Simulation summary

## PtSnSe3 (space group P1), ordered, space group P1
optPBE-vdW results
remark: doubtful: it includes the strain energy of another functional's geometry
relative energy vs. C2/m ordering: 107.9 meV per atom